Formula	Symmetry	Method	Remark	Result
tetragonal SnMgPb2Te4	P4mm	r2SCAN	-	unit cell volume 259.2 Å³; number of atoms in the cell 8
monoclinic Au2GaLuBa2Te6	C2/m	PET-OMat-S (machine-learned potential)	-	unit cell volume 753.4 Å³; number of formula units Z 2
Ni4Pt5	C2/m	r2SCAN+rVV10	-	unit cell volume (Z = 2) 239.2 Å³; volume per atom 13.29 Å³
BiNbO4	P2/c	r2SCAN	-	unit cell volume (Z = 2) 158.8 Å³
rock-salt SnS	Fm-3m	HSE06	doubtful: the cell's symmetry or starting geometry may have kept it from a lower structure	unit cell volume (Z = 4) 194.8 Å³
monoclinic Mo5NbN6	C2/m	PBEsol	-	unit cell volume (Z = 2) 238.3 Å³; volume per atom 9.928 Å³
rhombohedral BaTl2O2	R-3m	r2SCAN+rVV10	-	unit cell volume (hexagonal axes) 333.6 Å³; number of formula units Z 3; volume per atom 22.24 Å³
ZrTi3	P63/mmc	PET-MAD-S 1.6 (machine-learned potential)	-	unit cell volume 152.5 Å³; number of atoms in the cell 8; volume per atom 19.07 Å³
tetragonal Tl2TeCl4Br2	I4/mmm	r2SCAN	-	unit cell volume (Z = 2) 549.3 Å³; volume per atom 30.52 Å³
KNaLiAs	Pmn21	r2SCAN	-	unit cell volume (8 atoms) 213.4 Å³; volume per atom 26.67 Å³
triclinic Al2ZnAu8	P-1	r2SCAN	-	unit cell volume 188.3 Å³; number of atoms in the cell 11; volume per atom 17.12 Å³
hexagonal ordered Sc2In0.5Ga0.5	P-6m2	PBE	-	unit cell volume 131.9 Å³; number of atoms in the cell 6
rhombohedral Ga2In3P3As2	R3m	MACE-MPA-0 (machine-learned potential)	-	unit cell volume (hexagonal axes) 766.6 Å³; number of formula units Z 3; volume per atom 25.55 Å³
orthorhombic AlRhPt2	Fmmm	r2SCAN	-	unit cell volume 460.5 Å³; number of formula units Z 8
triclinic C20H13N3OS	P-1	r2SCAN+rVV10	-	unit cell volume 744.0 Å³; number of formula units Z 2
monoclinic MoBa2CsF8	P2/m	r2SCAN+U	-	unit cell volume (Z = 1) 227.6 Å³; volume per atom 18.97 Å³
monoclinic AgSe5	Cc	r2SCAN+rVV10	-	unit cell volume 666.5 Å³; number of atoms in the cell 24
orthorhombic Al4Ti2W3	C222	PBE	-	unit cell volume 286.7 Å³; number of formula units Z 2
orthorhombic InCuS2	Pna21	PET-OMat-S (machine-learned potential)	-	unit cell volume (Z = 4) 347.7 Å³; volume per atom 21.73 Å³
ZnAl2GeSb4	I-42m	r2SCAN	-	unit cell volume 464.0 Å³; number of formula units Z 2; volume per atom 29.00 Å³
Ti4RhAu	P4/mmm	MACE-MPA-0 (machine-learned potential)	-	unit cell volume (Z = 1) 97.45 Å³
tetragonal ZnPdLa2Sb2O2	P-4m2	TM	-	unit cell volume 164.3 Å³; number of atoms in the cell 8; volume per atom 20.54 Å³
rhombohedral Al4CuAg2	R-3m	MACE-MPA-0 (machine-learned potential)	-	unit cell volume (hexagonal axes, Z = 3) 355.7 Å³
α-SrGeO3	-	r2SCAN	-	unit cell volume (Z = 12) 958.8 Å³